First-principles data

- FeRhPdCu [F$\bar{4}$3m, No. 216]: r2SCAN volume 13.2 Å³ per atom
- Tl2CdZnF6 [P4/mmm]: r2SCAN lattice constant a 4.300 Å, lattice constant c 8.456 Å, density 7.441 g/cm³, mean distance to the nearest neighbour 2.245 Å, shortest distance from F to its first shell of neighbours 1.943 Å, longest distance from F to its first shell of neighbours 2.150 Å
- LaMgN$_{3}$ [P$\bar{1}$, No. 2]: r2SCAN elastic constant (C11) 159 GPa, elastic constant (C12) 48.2 GPa, elastic constant (C13) 47.3 GPa, elastic constant (C22) 157 GPa, elastic constant (C23) 32.0 GPa, elastic constant (C33) 210 GPa
- Y$_{4}$InSn$_{3}$ [Pmm2, No. 25]: r2SCAN volume 27.7 Å³ per atom